Compound, Symmetry, Case, Theory, Result
Ir₄Cu₃, "R3, #146", pressure: 5 GPa, DFT (r2SCAN), change in volume -1.764 %
Mn₇Al₁₂, "P1̄, #2", -, DFT (r2SCAN), largest spin moment within a sphere 3.08 μB
TaRh2Al, P4/mmm, -, vdW-DF3-opt1, density of states within about 0.2 eV of the Fermi level 0.510 states/eV per atom; mean Fermi velocity 5.858 10⁵ m/s
I4mm Pb2ZrTiO6(110) [perovskite (100)] on F-43m ZnSe(100), -, -, r2SCAN+rVV10, work of separation 1.08 J/m²; shortest distance across 1.89 Å
PdSn5As4, I4/mmm, -, hybrid DFT (HSE06), calculated band gap 0.00 eV
Mg₂ZnCdPt₂O₈, "Imm2, #44", [010] axis strained uniaxially by +1%, DFT (r2SCAN), longest distance from Mg to its first shell of neighbours 2.135 Å; mean transverse strain -0.362 %
Cd₄Sb₃As, "P2₁, #4", "temperature: 600, bands: hse06, carriers: electrons, doping: 19", "AMSET without the carriers' screening of phonons (r2SCAN's bands fitted to HSE06's, with spin-orbit coupling)", mobility of electrons at 600 K by AMSET 217 cm²/(V s); mobility of electrons at 600 K by AMSET along the second-best axis 230 cm²/(V s); share of polar phonons in the pure crystal's scattering of electrons at 600 K 94 %; rate at which polar phonons scatter electrons in the pure crystal at 600 K 37.8 per ps; mobility with 10¹⁹ electrons per cm³ at 600 K by AMSET 187 cm²/(V s); conductivity with 10¹⁹ electrons per cm³ at 600 K by AMSET 301 S/cm
tetragonal double perovskite Sr₂GaSbO₆, -, positive charge carriers (holes), HSE06 with spin–orbit coupling, Seebeck coefficient at 300 K (doping 1e+18 per cm³) 723 μV/K; Seebeck coefficient at 300 K (doping 1e+19 per cm³) 524 μV/K; Seebeck coefficient at 300 K (doping 1e+20 per cm³) 327 μV/K; Seebeck coefficient at 300 K (doping 1e+21 per cm³) 136 μV/K
Ni₂GeS₄, "Fd3̄m, #227", -, r2SCAN+SOC, volume 16.7 Å³ per atom
Sc5Pt4Ge6, Immm, -, DFT (r2SCAN), absorption of a small sphere in water (400 to 700 nm) 11 μm²/μm³; absorption of a small sphere in water (700 to 1350 nm) 4.2 μm²/μm³
Sc3RhC4, C2/m, "(110) surface, ending in C over Sc, C and Rh", DFT (r2SCAN), tensile surface stress averaged over directions 1.1 N/m
CuSe₆F₂, "P1̄, #2", -, r2SCAN+rVV10, mean electron effective mass 2.10 electron masses